DFT results

| formula | symmetry | functional | result |
|---|---|---|---|
| Ba2Rh2Ga3 | P21/c | DFT-r2SCAN | convex hull distance ΔE_hull 50 meV per atom; cohesive energy Ec 3.98 eV atom⁻¹; DOS at EF 0.62 per eV per atom; unenhanced Sommerfeld coefficient γ 10.29 mJ/(mol K²); mass per unit volume 6.35 g/cm³ |
| Ca3Cu7Al2 | R-3m | DFT-r2SCAN | convex hull distance ΔE_hull 37 meV per atom; cohesive energy Ec 3.58 eV atom⁻¹; DOS at EF 0.38 per eV per atom; unenhanced Sommerfeld coefficient γ 10.7 mJ/(mol K²); mass per unit volume 5.19 g/cm³ |
| CaMnPtGe2 | I-4m2 | DFT-r2SCAN | convex hull distance ΔE_hull 0.0 meV per atom; cohesive energy Ec 4.45 eV atom⁻¹; DOS at EF 0.31 per eV per atom; unenhanced Sommerfeld coefficient γ 3.65 mJ/(mol K²); mass per unit volume 7.86 g/cm³; formation enthalpy with spin-orbit coupling -0.694 eV atom⁻¹ |
| Ba2PtSn3 | Fmmm | DFT-r2SCAN | convex hull distance ΔE_hull 28 meV per atom; cohesive energy Ec 4.06 eV atom⁻¹; DOS at EF 0.49 per eV per atom; unenhanced Sommerfeld coefficient γ 6.90 mJ/(mol K²); mass per unit volume 6.90 g/cm³; formation enthalpy with spin-orbit coupling -0.792 eV atom⁻¹ |